DFT results

At the DFT-r2SCAN level, the palladium gallium antimonide Pd8GaSb2 [Immm] shows an interband ε2 (0.5 eV) of 47, an interband ε2 (0.75 eV) of 51, an interband ε2 (1 eV) of 43, an interband ε2 (1.25 eV) of 36, an interband ε2 (1.5 eV) of 27 and an interband ε2 (2 eV) of 18.

At the DFT-r2SCAN level, the lithium cadmium oxide Li2CdO2 [P-3m1] shows a field gradient Vzz (O) of 0.66 ×10²¹ V/m², a field gradient's asymmetry (O) of 0.00, a quadrupole coupling size (O) of 0.407 MHz and a highest NQR line (O) of 0.122 MHz.

According to DFT-HSE06, KNa4SbO5 [C2/m] has a theoretical band gap of 2.95 eV.

At the r2SCAN with HSE06 band edges level, fluorine substituting for oxygen in wadsleyite (magnesium orthosilicate) [Imma] (4e site (0, 0.25, 0.78)) shows a transition level below conduction band (+1/0) of 0.09 eV.